Calculated properties

crystal; symmetry; functional; result
trigonal Pb2CdS2Se; P-3m1; PBEsol; conventional cell volume (6 atoms) 146.5 Å³
orthorhombic MnFe2IrO6; Ibca; HSE06; "conventional cell volume 843.2 Å³; number of atoms in the cell 80"